{"compound": "CrLiF₃", "space_group": "Cc", "method": "r2SCAN+U", "cell volume V [Å³]": 226.8, "number of atoms in the cell": 20}
{"compound": "Nb₂Mn₄O₉", "space_group": "P-3c1", "method": "HSEsol", "cell volume V [Å³]": 339.9, "number of atoms in the cell": 30, "volume per atom [Å³]": 11.33}
{"compound": "TaNaO₂", "space_group": "P6₃/mmc", "method": "MACE-MPA-0 (machine-learned potential)", "cell volume V (Z = 2) [Å³]": 87.77}
{"compound": "Sr₂PI", "space_group": "R-3m", "method": "r²SCAN", "cell volume V (hexagonal axes) [Å³]": 417.7, "number of formula units Z": 3}
{"compound": "Co₄ZrSc", "space_group": "F-43m", "method": "GGA-PBEsol", "cell volume V [Å³]": 310.3, "number of formula units Z": 4}
{"compound": "MoTaCSe₂", "space_group": "P3m1", "method": "LDA", "cell volume V [Å³]": 79.31, "number of atoms in the cell": 5}
{"compound": "ordered CdS₀.₆Se₀.₄", "space_group": "Imm2", "method": "PET-OMAD-S+D3(BJ) (machine-learned potential)", "cell volume V (20 atoms) [Å³]": 505.0}
{"compound": "Pd4SiGe3", "space_group": "Pm", "method": "r²SCAN", "cell volume V [Å³]": 126.5, "number of formula units Z": 1}
{"compound": "Y₄Te₃SeS₃", "space_group": "C2", "method": "PET-OMAD-S+D3(BJ) (machine-learned potential)", "cell volume V (22 atoms) [Å³]": 574.4, "volume per atom [Å³]": 26.11}
{"compound": "Bi₂TlNa₃", "space_group": "I4₁/amd", "method": "r²SCAN", "cell volume V (24 atoms) [Å³]": 675.8, "volume per atom [Å³]": 28.16}
{"compound": "Al₇Ag₃", "space_group": "P-1", "method": "r²SCAN", "cell volume V (10 atoms) [Å³]": 163.2}
{"compound": "SnCaF₆", "space_group": "Fm-3m", "method": "r²SCAN", "cell volume V (Z = 4) [Å³]": 602.3}
{"compound": "Sc5Al3N8", "space_group": "R-3m", "method": "SevenNet-l3i5+D3(BJ) (machine-learned potential)", "cell volume V (hexagonal axes) [Å³]": 482.4, "number of atoms in the cell": 48}
{"compound": "CdPbTl₂Te₄", "space_group": "I-42m", "method": "HSEsol", "cell volume V [Å³]": 512.3, "number of atoms in the cell": 16, "volume per atom [Å³]": 32.02}
{"compound": "Au₂RhLa", "space_group": "I4/mmm", "method": "GGA-PBEsol", "cell volume V (Z = 2) [Å³]": 152.7}
{"compound": "C₁₀H₁₄O₄Pd", "space_group": "P2₁/c", "method": "r2SCAN+rVV10", "cell volume V (58 atoms) [Å³]": 507.5}
{"compound": "HfTiCN", "space_group": "Cm", "method": "r²SCAN", "cell volume V [Å³]": 176.1, "number of formula units Z": 4, "volume per atom [Å³]": 11.00}
{"compound": "RuCu6Ni2", "space_group": "Immm", "method": "MACE-MPA-0 (machine-learned potential)", "cell volume V [Å³]": 216.3, "number of formula units Z": 2}
{"compound": "Nd₇S₆Cl₉", "space_group": "P2/c", "method": "r2SCAN+rVV10", "cell volume V [Å³]": 1120, "number of atoms in the cell": 44}
{"compound": "K2HSI", "space_group": "P21/m", "method": "r²SCAN", "cell volume V (10 atoms) [Å³]": 316.5}
{"compound": "Ba2CaScTi2O9", "space_group": "P-3m1", "method": "GGA-PBEsol", "cell volume V (15 atoms) [Å³]": 190.4}
{"compound": "AuAgS₂", "space_group": "C2/m", "method": "r2SCAN+rVV10", "cell volume V [Å³]": 160.8, "number of formula units Z": 2}
{"compound": "TaHfN₂", "space_group": "P-6m2", "method": "GGA-PBE", "cell volume V [Å³]": 44.69, "number of atoms in the cell": 4, "volume per atom [Å³]": 11.17}
{"compound": "antiperovskite AlLa₃N", "space_group": "Pm-3m", "method": "r²SCAN", "cell volume V (Z = 1) [Å³]": 132.8}
{"compound": "9R-ZnS", "method": "GGA-PBEsol", "cell volume V (hexagonal axes) [Å³]": 346.4, "number of formula units Z": 9, "volume per atom [Å³]": 19.25}
{"compound": "FeAs₄", "space_group": "C2/c", "method": "GGA-PBEsol", "cell volume V (40 atoms) [Å³]": 714.3}
{"compound": "ordered Sn₀.₅Si₀.₅O₂", "space_group": "P2", "method": "r2SCAN+rVV10", "cell volume V (72 atoms) [Å³]": 905.8}
{"compound": "InGaAlAs3", "space_group": "Imm2", "method": "PET-OMat-S (machine-learned potential)", "cell volume V [Å³]": 306.5, "number of atoms in the cell": 12}
{"compound": "Al₃NiAg₂Ti₂Hf", "space_group": "Amm2", "method": "GGA-PBEsol", "cell volume V [Å³]": 287.8, "number of formula units Z": 2, "volume per atom [Å³]": 15.99}
{"compound": "Ti₃HfCN₂", "space_group": "P1", "method": "GGA-PBEsol", "cell volume V [Å³]": 160.2, "number of atoms in the cell": 14, "volume per atom [Å³]": 11.44}
{"compound": "Zr₂TeSe", "space_group": "Imma", "method": "r2SCAN+D3(BJ)-ATM", "cell volume V [Å³]": 380.4, "number of formula units Z": 4}
{"compound": "InAuZn₁₄S₁₆", "space_group": "I-42m", "method": "r2SCANh", "cell volume V [Å³]": 1288, "number of atoms in the cell": 64}